Calculated properties

Compound, Space group, Functional, Result
ScNiBC, P4/nmm, r2SCAN, worst-axis resistivity scaling figure of merit ρ0 × λ 35.4 ×10⁻¹⁶ Ω m²
monoclinic NaEu2Te3, #15, r2SCAN+rVV10, worst-axis resistivity scaling figure of merit ρ0 × λ 92.7 ×10⁻¹⁶ Ω m²; spin polarization P of the electric current 100 %
monoclinic La3Ni7Ge4, #12, r2SCAN, worst-axis resistivity scaling figure of merit ρ0 × λ 31.3 ×10⁻¹⁶ Ω m²
tetragonal CuSiP2, #122, r2SCAN, worst-axis resistivity scaling figure of merit ρ0 × λ 15.6 ×10⁻¹⁶ Ω m²
AuRhTe4, P2/m, r2SCAN+rVV10, worst-axis resistivity scaling figure of merit ρ0 × λ 124 ×10⁻¹⁶ Ω m²
MgGa2, Cmmm, r2SCAN, worst-axis resistivity scaling figure of merit ρ0 × λ 8.84 ×10⁻¹⁶ Ω m²
orthorhombic TaVW14, #65, r2SCAN, worst-axis resistivity scaling figure of merit ρ0 × λ 11.3 ×10⁻¹⁶ Ω m²
monoclinic Y4AsTe2S, #10, r2SCAN+rVV10, worst-axis resistivity scaling figure of merit ρ0 × λ 46.2 ×10⁻¹⁶ Ω m²
Y5NiAg4, P4/mmm, r2SCAN, worst-axis resistivity scaling figure of merit ρ0 × λ 14.8 ×10⁻¹⁶ Ω m²
ScFe6Ga6, Immm, r2SCAN, worst-axis resistivity scaling figure of merit ρ0 × λ 28.5 ×10⁻¹⁶ Ω m²; spin polarization P of the electric current 70 %
Pd3ZnIn2, P4/mmm, r2SCAN, worst-axis resistivity scaling figure of merit ρ0 × λ 11.6 ×10⁻¹⁶ Ω m²
monoclinic Y2CO, #15, r2SCAN, worst-axis resistivity scaling figure of merit ρ0 × λ 332 ×10⁻¹⁶ Ω m²
tetragonal Au5AlBi, #123, r2SCAN, worst-axis resistivity scaling figure of merit ρ0 × λ 14.9 ×10⁻¹⁶ Ω m²
hexagonal Li2Au2GaGe, #187, r2SCAN, worst-axis resistivity scaling figure of merit ρ0 × λ 11.8 ×10⁻¹⁶ Ω m²
Ca2Os2Ge2C, C2/m, r2SCAN, worst-axis resistivity scaling figure of merit ρ0 × λ 60.4 ×10⁻¹⁶ Ω m²
tetragonal Sc4NiRu, #123, r2SCAN, worst-axis resistivity scaling figure of merit ρ0 × λ 38.9 ×10⁻¹⁶ Ω m²